Formula & Functional & Inverse screening radius [Å⁻¹] \\
\hline
tetragonal β-Bi$_2$O$_3$ & a fit to the RPA's screening (on r2SCAN's bands) & 1.27 \\
chalcopyrite InAgSe$_2$ & a fit to the RPA's screening (on r2SCAN's bands) & 1.17 \\